First-principles data

[r2SCAN, of the electrons alone, at long wavelengths] MgBe2P2 in P-3m1: refractive index anisotropy (Δn) = 0.024, optical index n = 2.938
[r2SCAN, of the electrons alone] TlGa2AsSe6 in P1: refractive index anisotropy (Δn) = 0.144, optical index n = 2.827
[r2SCAN, of the electrons alone, at long wavelengths] Li2BiCuCl6 in R3: refractive index anisotropy (Δn) = 0.139, optical index n = 1.961
[r2SCAN, of the electrons alone, at long wavelengths] K2S3 in Cmc21: refractive index anisotropy (Δn) = 0.401, optical index n = 1.967